DFT results

tetragonal BaAl$_2$Ga$_2$ in I4/mmm by DFT-LDA → density of states within about 0.2 eV of the Fermi energy 0.249 states/eV per atom